Within HSE06, NSc2 (space group No. 164) is found to have a minimum optical phonon frequency ω_min at the Γ point (imaginary modes negative) of 206.5 cm^-1.
CaIn2Mg4Sn2Sr (space group No. 38) was studied in r²SCAN, where its minimum optical phonon frequency ω_min at the Γ point (imaginary modes negative) equals 59.09 cm^-1.
ordered In0.25Al0.75P (space group No. 25) was studied in r²SCAN, where its minimum optical phonon frequency ω_min at the Γ point (imaginary modes negative) equals 85.17 cm^-1, its lattice thermal conductivity (κxx + κyy + κzz)/3 at 300 K equals 32.12 W/(m K) and its directionally averaged lattice thermal conductivity at 300 K without isotope scattering equals 32.17 W/(m K).
Within PET-OMAD-S (machine-learned potential), As4BaCaMg4 (space group No. 65) is found to have a minimum optical phonon frequency ω_min at the Γ point (imaginary modes negative) of 40.30 cm^-1.
CrNi2Pt2 (space group No. 12) (with the lattice vectors of WPt2Ni2) was studied in SevenNet-0 (machine-learned potential) (remark: doubtful: it relaxed to a cell whose proportions differ from the given one's by over 8%), where its minimum optical phonon frequency ω_min at the Γ point (imaginary modes negative) equals 97.44 cm^-1.
Within MACE-MPA-0 (machine-learned potential), CuFeI4 (space group I-4) (remark: not the ground state) is found to have a minimum optical phonon frequency ω_min at the Γ point (imaginary modes negative) of 29.97 cm^-1.
Within PET-OMat-S (machine-learned potential), Cd4MgHgSe5Te (space group Cm) is found to have a minimum optical phonon frequency ω_min at the Γ point (imaginary modes negative) of 24.44 cm^-1.
PdTa (space group No. 129) (under uniaxial strain of +1.6% in the [100] direction) was studied in BLYP, where its minimum optical phonon frequency ω_min at the Γ point (imaginary modes negative) equals 107.4 cm^-1.